Within r2SCAN+U+rVV10, C₃H₉F₆N₃O₂V₂ (space group P222₁, #17) is found to have a ∂E_g/∂p of -5.6 meV/GPa, a calculated band-gap deformation potential dE_g/d ln V of 0.12 eV, a calculated dE_g^dir/d ln V of 0.11 eV, a d(log moment)/d(log volume) of 0.02 and a bulk modulus −V(∂P/∂V) of 21.1 GPa.
Within PBEsol, Ba2GaNbO6 (space group Fm-3m) (+3% biaxial strain in the (111) plane) is found to have a lowest optical phonon frequency at Γ (imaginary shown as negative) of 105.9 1/cm, an average high-frequency dielectric constant of 5.196, a static refractive index n(0) averaged over directions of 2.279 and a refractive index difference n_e − n_o of -0.026.
SnTeI₆ (space group C2/m, #12) was studied in r2SCAN+rVV10, where its V_zz(Sn) equals -15.6 ×10²¹ V/m², its Sn-site field-gradient asymmetry parameter equals 0.07, its V_zz(Te) equals -67.4 ×10²¹ V/m² and its Te-site field-gradient asymmetry parameter equals 0.05.
VGa (space group Cmcm) was studied in HSE06 (remark: without LO-TO splitting), where its top zone-centre optical mode equals 329 1/cm.